At the r2SCAN level, Ir1 Sr2 in C2/m, #12 shows a volume of 31.8 Å³/atom.